{"compound": "Zr3MoRu2", "space_group": "P4/mmm", "method": "PBEsol+DMFT", "electronic heat capacity coefficient [mJ/(mol K²)]": 12.054}
{"compound": "orthorhombic ScCo₂BSi", "space_group": "Fmm2", "method": "PBEsol+DMFT", "electronic heat capacity coefficient [mJ/(mol K²)]": 5.155}